Simulation summary

Compound; Symmetry; Functional; Result
NaCl-type indium(II) telluride; -; DFT (r2SCAN); "unit cell volume 241.7 Å³; number of formula units Z 4"
Nb3ZrC4; Pm-3m, #221; DFT (LDA); "unit cell volume 89.64 Å³; number of formula units Z 1"
SnCdPb6Se8; P2/m, #10; BEEF-vdW; "unit cell volume 477.1 Å³; number of formula units Z 1"
AlTaTiC; P63mc, #186; DFT (LDA); unit cell volume (8 atoms) 108.7 Å³
BiNiNb2; P21/m, #11; DFT-PBEsol; unit cell volume (Z = 2) 142.9 Å³
Zr5Si2Sb2; Cmce, #64; DFT (r2SCAN); "unit cell volume 753.1 Å³; number of formula units Z 4"
SnRbCsI6; F-43m, #216; PBEsol+D3(BJ); unit cell volume (Z = 4) 1409 Å³
BaY2Ni2O7; I4/mmm; PBE+U; "unit cell volume 295.0 Å³; number of atoms in the cell 24; volume per atom 12.29 Å³"
NiHoGe3; Cmmm, #65; DFT (r2SCAN); "unit cell volume 352.6 Å³; number of formula units Z 4; volume per atom 17.63 Å³"
PtNiCu2Al6; P3m1; EAM (force field); "unit cell volume 159.0 Å³; number of formula units Z 1; volume per atom 15.90 Å³"
ZnYGe; P63/mmc, #194; DFT (r2SCAN); "unit cell volume 121.2 Å³; number of atoms in the cell 6"
SnZrPb2O6; P4mm, #99; DFT-PBEsol; "unit cell volume 140.8 Å³; number of atoms in the cell 10"
HgCu2BrCl2I; P1, #1; DFT-PBEsol; "unit cell volume (7 atoms) 185.5 Å³; volume per atom 26.50 Å³"
CrMn2N4; Fd-3m, #227; DFT (r2SCAN); "unit cell volume 543.8 Å³; number of atoms in the cell 56"
InGeSb; Cm, #8; DFT-PBEsol; "unit cell volume 288.7 Å³; number of atoms in the cell 12; volume per atom 24.06 Å³"
Ag2CdHfSSe3; Amm2; DFT-PBEsol; "unit cell volume 834.3 Å³; number of formula units Z 4"